Computed values

| Crystal | Space group | Method | Result |
|---|---|---|---|
| Ge1 Mo2 Nb2 S8 | P2₁/c, no. 14 | r2SCAN+rVV10 | conventional cell volume (Z = 2) 496.6 Å³ |
| Al3 Cu1 O6 | R32, no. 155 | r2SCAN meta-GGA | unit cell volume (hexagonal axes, Z = 24) 2093 Å³; volume per atom 8.720 Å³ |
| rock-salt titanium monocarbide | Fm-3m, no. 225 | DFT (PBE) | unit cell volume (Z = 4) 81.44 Å³ |
| Cu1 Pt1 Se2 | Pmmm, no. 47 | r2SCAN+rVV10 | unit cell volume 84.28 Å³; number of atoms in the cell 4 |
| Ba3 Nb2 O9 Sr1 | P-3m1, no. 164 | r2SCAN meta-GGA | unit cell volume (Z = 1) 235.4 Å³ |
| rock-salt ScSe | Fm-3m | DFT (PBE) | unit cell volume (8 atoms) 163.5 Å³; volume per atom 20.44 Å³ |
| MgCrF6 | R-3 | DFT (PBE) | cell volume V (hexagonal axes, 24 atoms) 319.9 Å³ |
| Ag1 Al3 | Pmmm, no. 47 | PET-OMat-S (machine-learned potential) | volume of the conventional unit cell (4 atoms) 67.37 Å³; volume per atom 16.84 Å³ |
| F6 K2 Na1 Rh1 | Fm-3m, no. 225 | r2SCAN+rVV10 | conventional cell volume (Z = 4) 565.9 Å³ |
| MoSSe | P63mc | PBE+D3(BJ) | unit cell volume 110.5 Å³; number of formula units Z 2 |
| Al1 Co1 Hf1 Ru1 | F-43m, no. 216 | HSE06 hybrid DFT | volume of the conventional unit cell (16 atoms) 227.5 Å³ |
| YAB (yttrium aluminum borate) | R32, no. 155 | r2SCANh | cell volume V (hexagonal axes, 60 atoms) 535.8 Å³; volume per atom 8.930 Å³ |
| Ga2 Sn1 Zn2 | P-3m1, no. 164 | DFT-LDA | unit cell volume 94.43 Å³; number of atoms in the cell 5; volume per atom 18.89 Å³ |
| Ba2FeWO6 | I4/mmm | r2SCAN+U | unit cell volume 272.6 Å³; number of formula units Z 2; volume per atom 13.63 Å³ |
| Bi1 La2 Sb1 | R-3m, no. 166 | r2SCAN+rVV10 | unit-cell volume (hexagonal axes) 427.0 Å³; number of formula units Z 3 |
| Al3 Pt2 | P-3m1, no. 164 | HSE06 hybrid DFT | unit cell volume 79.60 Å³; number of atoms in the cell 5 |